## SrMg2Ir4Si4 (space group I-42m)
DFT-r2SCAN results
cell volume V: 394.0 Å³
number of formula units Z: 2